DFT results

Calculations on Mg5Ag in R32 (on the lattice of Mg5In) with DFT-r2SCAN yield a phonon resistivity ρ_ph perpendicular to c at T = 300 K of 7.404 micro-ohm cm, a c-axis electron-phonon resistivity at 300 K of 6.116 micro-ohm cm, an electron-phonon interaction constant lambda of 0.281 and an electron mean free path λ (300 K) of 20.31 nm.

With DFT-r2SCAN, we obtain for Mg2ScAg in P4mm a phonon resistivity ρ_ph perpendicular to c at T = 300 K of 15.35 micro-ohm cm, a c-axis electron-phonon resistivity at 300 K of 15.84 micro-ohm cm, an electron-phonon interaction constant lambda of 0.277 and an electron mean free path λ (300 K) of 9.518 nm.

With DFT-r2SCAN, we obtain for La2Pd2SiAs in P-6m2 a phonon resistivity ρ_ph perpendicular to c at T = 300 K of 29.32 micro-ohm cm, a c-axis electron-phonon resistivity at 300 K of 608.5 micro-ohm cm, an electron-phonon interaction constant lambda of 0.316 and an electron mean free path λ (300 K) of 6.923 nm.

With DFT-r2SCAN, we obtain for Hf2CTe in R-3m a phonon resistivity ρ_ph perpendicular to c at T = 300 K of 27.57 micro-ohm cm, a c-axis electron-phonon resistivity at 300 K of 119.2 micro-ohm cm, an electron-phonon interaction constant lambda of 0.264 and an electron mean free path λ (300 K) of 8.366 nm.

With DFT-r2SCAN, we obtain for WCu2Al in P4mm a phonon resistivity ρ_ph perpendicular to c at T = 300 K of 13.65 micro-ohm cm, a c-axis electron-phonon resistivity at 300 K of 20.53 micro-ohm cm, an electron-phonon interaction constant lambda of 0.416 and an electron mean free path λ (300 K) of 9.880 nm.